{"formula": "sodium thallium oxide NaTlO2", "sg": "R-3m", "xc": "PET-OMAD-S (machine-learned potential)", "lowest optical-branch frequency at the BZ center (negative for an imaginary mode) [cm⁻¹]": 129.5, "coefficient of linear expansion at 300 K averaged over the three principal axes [ppm/°C]": 20.50, "in-plane (⊥ c) coefficient of linear thermal expansion at 300 K [ppm/°C]": 14.37, "α_c at 300 K [ppm/°C]": 32.75, "mode-averaged Grüneisen parameter at T = 300 K": 1.708, "C_p at 300 K [J/(mol K)]": 91.20}
{"formula": "yttrium zirconium nickel hydride YZrNi2H6", "sg": "Amm2", "case": "element: H", "xc": "PET-MAD, harmonic (on a structure that the potential relaxed and DFT didn't)", "ω_upper/ω_lower of the lowest phonon gap (MLIP, 1 if none)": 2.67, "E_ZP (ML potential) [meV/atom]": 123.5, "vibrational entropy at 298 K by a learned potential [J/(mol K)]": 148, "harmonic vibrational heat capacity at T = 298 K using a machine-learning force field (MLFF) [J/(mol K)]": 126, "hydrogen phonon band centre from a machine-learned interatomic potential [cm⁻¹]": 1003, "rms displacement of H along one axis at 298 K from a machine-learned potential [angstrom]": 0.144}